compound; space group; method; result
Zr3BSe2; No. 70; r2SCAN; "ΔE_hull 56 meV/atom; cohesive energy 6.02 eV/atom; density of states at the Fermi level 0.26 per eV per atom; bare electronic specific heat coefficient γ 3.72 mJ/(mol K²); calculated density 6.53 g/cc"
CuBe2GaS4; No. 121; r2SCAN; "isochoric heat capacity C_V at T = 50 K 27.2 J/(mol K); isochoric heat capacity C_V at T = 100 K 71.2 J/(mol K); isochoric heat capacity C_V at T = 200 K 134.4 J/(mol K); isochoric heat capacity C_V at T = 298 K 163.2 J/(mol K); isochoric heat capacity C_V at T = 600 K 188.8 J/(mol K); isochoric heat capacity C_V at T = 1000 K 196.0 J/(mol K)"
Sr2MgSn8; No. 123; r2SCAN; "ΔE_hull 127 meV/atom; cohesive energy 3.09 eV/atom; density of states at the Fermi level 0.55 per eV per atom; bare electronic specific heat coefficient γ 14.3 mJ/(mol K²); calculated density 6.13 g/cc; E_form (SOC) -0.239 eV/atom"
RhPdO2 delafossite; -; PBEsol+DMFT; Sommerfeld constant 1.880 mJ/(mol K²)
α-ThSi2-type LaSi2; -; r2SCAN, harmonic, at constant volume; C_V(298 K) from r2SCAN harmonic phonons 68.1 J/(mol K)
CoP2O6; C2/c; r2SCAN+U; "isochoric heat capacity C_V at T = 50 K 20.7 J/(mol K); isochoric heat capacity C_V at T = 100 K 56.7 J/(mol K); isochoric heat capacity C_V at T = 200 K 109.8 J/(mol K); isochoric heat capacity C_V at T = 298 K 142.2 J/(mol K); isochoric heat capacity C_V at T = 600 K 190.8 J/(mol K); isochoric heat capacity C_V at T = 1000 K 209.7 J/(mol K)"
ZnMnIn4S8; Cm; r2SCAN+rVV10; "isochoric heat capacity C_V at T = 50 K 98 J/(mol K); isochoric heat capacity C_V at T = 100 K 195 J/(mol K); isochoric heat capacity C_V at T = 200 K 288 J/(mol K); isochoric heat capacity C_V at T = 298 K 319 J/(mol K); isochoric heat capacity C_V at T = 600 K 342 J/(mol K); isochoric heat capacity C_V at T = 1000 K 346 J/(mol K)"
FeAuSb4; P2/m; r2SCAN; "ΔE_hull 35 meV/atom; cohesive energy 3.04 eV/atom; density of states at the Fermi level 0.33 per eV per atom; bare electronic specific heat coefficient γ 4.62 mJ/(mol K²); calculated density 8.62 g/cc; E_form (SOC) -0.003 eV/atom"